{"formula": "PtNi₃Mo", "sg": "No. 2", "xc": "DFT (r2SCAN)", "net spin moment (with spin-orbit coupling) [μB per formula unit]": 0.90}
{"formula": "ScHf2Co", "sg": "Cmcm", "xc": "DFT (r2SCAN)", "net spin moment (with spin-orbit coupling) [μB per formula unit]": 0.27}